{"compound": "Ag3BiSe4", "space_group": "C2/m", "method": "GAM", "near-Fermi-level density of states (DOS, window half-width ≈ 0.2 eV) [states/eV per atom]": 0.429}
{"compound": "InGa₄N₄Sb", "space_group": "R3m, no. 160", "method": "r2SCAN+rVV10", "remark": "doubtful", "near-Fermi-level density of states (DOS, window half-width ≈ 0.2 eV) [states/eV per atom]": 0.126}
{"compound": "Pd₅Ni", "space_group": "R32, no. 155", "method": "vdW-DF2", "near-Fermi-level density of states (DOS, window half-width ≈ 0.2 eV) [states/eV per atom]": 1.768, "degree of spin polarisation around E_F [%]": -61.57, "maximum site-projected spin moment [μB]": 0.953}
{"compound": "Hf₃TaBi₂P₂", "space_group": "P3m1, no. 156", "method": "r²SCAN", "near-Fermi-level density of states (DOS, window half-width ≈ 0.2 eV) [states/eV per atom]": 0.311}
{"compound": "AgLaY", "space_group": "Cmcm, no. 63", "system": "lattice fixed to that of MgLaY", "method": "HSE03+SOC", "near-Fermi-level density of states (DOS, window half-width ≈ 0.2 eV) [states/eV per atom]": 1.082}
{"compound": "Sc₂Ag₃", "space_group": "I4/mmm, no. 139", "system": "pressurized to 7.5 GPa", "method": "mBEEF", "near-Fermi-level density of states (DOS, window half-width ≈ 0.2 eV) [states/eV per atom]": 0.560}
{"compound": "SrVMnP2", "space_group": "I-4m2", "method": "PBEsol", "remark": "doubtful", "near-Fermi-level density of states (DOS, window half-width ≈ 0.2 eV) [states/eV per atom]": 0.607, "degree of spin polarisation around E_F [%]": -29.58, "maximum site-projected spin moment [μB]": 2.064, "magnetocrystalline anisotropy energy E_MCA (positive favors an easy axis) [meV atom⁻¹]": 0.037, "MAE per unit volume (positive for easy-axis anisotropy) [MJ/m³]": 0.341, "orbital magnetic moment μ_L of the most magnetic species [μB]": 0.023}
{"compound": "SrCaMg₂Ag₄", "space_group": "Pmm2, no. 25", "method": "AM05", "near-Fermi-level density of states (DOS, window half-width ≈ 0.2 eV) [states/eV per atom]": 0.466}
{"compound": "Ti₂Sn", "space_group": "I4/mmm, no. 139", "system": "+2.4% shear, axes [001] and [100]", "method": "LDA", "near-Fermi-level density of states (DOS, window half-width ≈ 0.2 eV) [states/eV per atom]": 1.007, "average electron speed at the Fermi level [10⁵ m/s]": 1.957, "total energy per atom referenced to zero strain [meV atom⁻¹]": 3.066, "shearing stress [GPa]": 2.381}
{"compound": "Y2ZrZn3", "space_group": "P-3m1", "system": "(10-10) surface, 4.2 Å film", "method": "HSE06", "near-Fermi-level density of states (DOS, window half-width ≈ 0.2 eV) [states/eV per atom]": 0.968}
{"compound": "ScZn₃", "space_group": "P6₃/mmc, no. 194", "method": "r²SCAN", "near-Fermi-level density of states (DOS, window half-width ≈ 0.2 eV) [states/eV per atom]": 0.442}
{"compound": "WAgNi4", "space_group": "F-43m", "method": "r2SCAN+rVV10", "near-Fermi-level density of states (DOS, window half-width ≈ 0.2 eV) [states/eV per atom]": 0.965}